crystal & space group & functional & remark & result \\
\hline
Sr2CuF6 & Cmce & DFT-PBEsol & - & volume of the conventional unit cell 533.1 Å³; number of atoms in the cell 36 \\
ZrNiGe (zirconium nickel germanide) & No. 62 & DFT-r2SCAN & - & unit-cell volume (12 atoms) 186.5 Å³ \\
intermetallic RuCoNi & No. 12 & MACE-MPA-0 (machine-learned potential) & - & conventional cell volume 144.6 Å³; number of formula units Z 4 \\
gamma′-Ni3Ga & - & DFT (LDA) & - & volume of the unit cell 42.72 Å³; number of formula units Z 1; volume per atom 10.68 Å³ \\
CdZnSi2O6 & R3 & DFT-PBE & - & volume of the conventional unit cell (hexagonal axes) 320.1 Å³; number of formula units Z 3 \\
AuHg2InS4 & Pmn21 & DFT-PBEsol & - & unit cell volume (16 atoms) 391.6 Å³ \\
Ca2PtSi3 & P6/mmm & DFT-r2SCAN & - & unit cell volume 247.0 Å³; number of formula units Z 2; volume per atom 20.58 Å³ \\
NaLiTe (sodium lithium telluride) & No. 129 & PBE+SOC & - & cell volume (6 atoms) 152.0 Å³ \\
TaTeSe & No. 12 & vdW-DF3-opt2 & - & cell volume V (12 atoms) 286.4 Å³ \\
NaAu2Sb2 (sodium gold antimonide) & No. 12 & r²SCAN+rVV10 & - & unit-cell volume 243.9 Å³; number of atoms in the cell 10 \\
Hf4NbN5 (hafnium niobium nitride) & No. 166 & DFT-r2SCAN & - & unit cell volume (hexagonal axes) 342.9 Å³; number of atoms in the cell 30; volume per atom 11.43 Å³ \\
NaTlRe2O8 (sodium thallium rhenium oxide) & No. 148 & r²SCAN+rVV10 & - & unit cell volume (hexagonal axes, 36 atoms) 573.8 Å³; volume per atom 15.94 Å³ \\
gamma-InSe & No. 160 & MACE-MPA-0+D3(BJ) (machine-learned potential) & - & conventional cell volume (hexagonal axes) 362.2 Å³; number of atoms in the cell 12 \\
intermetallic TiCuSn & No. 186 & DFT-PBE & - & unit cell volume 104.5 Å³; number of atoms in the cell 6 \\
intermetallic Ca3Ag2Al & No. 123 & DFT-PBEsol & - & unit cell volume (Z = 1) 146.2 Å³ \\
Sc3Ni5Ga6 & Pmmn & DFT-r2SCAN & - & cell volume V 407.7 Å³; number of atoms in the cell 28 \\
BaCa3CdTe5 (barium calcium cadmium telluride) & No. 8 & DFT-r2SCAN & - & cell volume V 681.7 Å³; number of atoms in the cell 20 \\
Hf2ZrSSe5 & No. 8 & HSE06+D3(BJ) & - & volume of the conventional unit cell (Z = 2) 420.2 Å³ \\
TaGe & Cmmm & rSCAN & - & cell volume (Z = 2) 77.38 Å³ \\
defect chalcopyrite CdIn2Se4 & No. 82 & DFT-r2SCAN & - & unit cell volume (14 atoms) 411.6 Å³; volume per atom 29.40 Å³ \\
La2W2O9 (lanthanum tungsten oxide) & No. 2 & DFT-PBEsol & - & cell volume V (Z = 2) 345.9 Å³ \\
BaTm2Se4 & Pnma & DFT-r2SCAN & - & cell volume V 788.8 Å³; number of atoms in the cell 28 \\
intermetallic Ti5NbAl6 & No. 71 & DFT-r2SCAN & - & unit cell volume 388.1 Å³; number of atoms in the cell 24; volume per atom 16.17 Å³ \\
Cs3PrN2 & P-421m & DFT-r2SCAN & - & unit cell volume (24 atoms) 1506 Å³ \\
Sc2O3 (scandium oxide) & No. 167 & DFT-HSE06 & - & cell volume (hexagonal axes) 348.9 Å³; number of formula units Z 6; volume per atom 11.63 Å³ \\
rutile GeO2 & - & PET-OMAD-S (machine-learned potential) & - & cell volume V (Z = 2) 56.52 Å³ \\
Zn2GeSiSbP3 & No. 1 & PET-MAD-S 1.6 (machine-learned potential) & - & conventional cell volume 170.5 Å³; number of formula units Z 1; volume per atom 21.31 Å³ \\
TlSbTe2 & No. 166 & r²SCAN+rVV10 & - & unit cell volume (hexagonal axes, 12 atoms) 399.5 Å³ \\
PdPtTe2 (palladium platinum telluride) & No. 164 & DFT-PBEsol & - & conventional cell volume (Z = 1) 84.87 Å³ \\
Ce3InN & Pm-3m & DFT-HSE06 & doubtful & unit cell volume 129.4 Å³; number of formula units Z 1 \\
InGaN2 & Pmn21 & DFT-PBEsol & - & cell volume 106.3 Å³; number of formula units Z 2 \\
Li6YLuAs4 (lithium yttrium lutetium arsenide) & No. 12 & DFT-r2SCAN & - & cell volume V (Z = 2) 411.2 Å³; volume per atom 17.13 Å³ \\